Calculated properties

Crystal, Space group, Case, Functional, Remark, Substitution energy E_sub [eV]
YInSe3, R3m, "As substituting for Se (next to 1 In), 1 in 21", r2SCAN+rVV10+SOC, doubtful: it includes the strain energy of another functional's geometry, 2.4
Ti4NbC4, "I4/m, #87", "N_C center, substitution level 1/16", DFT (r2SCAN), -, -2.0
CdGa2O4, "P-42m, #111", "Ge_Ga center, substitution level 1/8", DFT-PBEsol, doubtful, 0.9
AgIn, "P6/mmm, #191", "Pb_Ag center, substitution level 1/18", DFT (r2SCAN), -, 1.1
Ge3SiC4, Pm, "Ga substituting for Si, 1 in 4", hybrid DFT (HSE06), -, -0.1
K2HZnSbS4, "P-1, #2", "Ba_K center (9-fold site), substitution level 1/8", BEEF-vdW, -, -0.5
Mo3Co3Al2, R32, "In substituting for Al, 1 in 8", DFT (r2SCAN), -, 1.2
GeCu2O4, C2/c, "F substituting for O, 1 in 16", DFT (LDA), doubtful: it includes the strain energy of another functional's geometry, -0.7
Zr3CN, "R3m, #160", "Hf_Zr center (next to 3 N), substitution level 1/21", DFT-PBEsol, -, 0.0
Sc3PtNi2, "P4/mmm, #123", "Zr_Sc center (8-fold site), substitution level 1/12", DFT-PBEsol, doubtful, 0.2
Cr23C6, "Fm-3m, #225", "Si_C center, substitution level 1/6", DFT (LDA), doubtful: it includes the strain energy of another functional's geometry, 2.0
AgCu2PS4, "I-42m, #121", "Hg_Cu center, substitution level 1/8", MACE-MPA-0+D3(BJ) (machine-learned potential), -, 0.9
Sn5Ge5Si2, "Pm, #6", "In_Ge center (next to 1 Ge and 3 Sn), substitution level 1/10", PET-OMat-S (machine-learned potential), -, 0.5
CsLiMgS2, "C2/m, #12", "P_S center (5-fold site), substitution level 1/12", DFT (r2SCAN), -, 3.3
ordered In0.625Al0.375P0.375As0.625, "Pm, #6", "Te_As center (site 5 of 5), substitution level 1/10", hybrid DFT (HSE06), doubtful: it includes the strain energy of another functional's geometry, 1.2
Sr2PdZn5, "P21/m, #11", "Ni_Zn center (3-fold site), substitution level 1/20", MACE-MPA-0 (machine-learned potential), -, 0.5
cubic Laves phase TiCo2, -, "Mo_Co center, substitution level 1/16", MACE-MPA-0 (machine-learned potential), -, 0.9
stannite Cu2CdSnS4, I-42m, "Co substituting for Cu, 1 in 8", r2SCAN+rVV10, "doubtful: the run may have ended in a false, metastable or unconverged electronic or spin state", 0.7
Li3SrTa4O12, "Im-3, #204", "Cu_Li center, substitution level 1/6", PET-OMat-S (machine-learned potential), -, 3.5
stannite Cu2ZnGeS4, -, "Ca_Cu center, substitution level 1/10", DFT (LDA), doubtful: it includes the strain energy of another functional's geometry, -1.5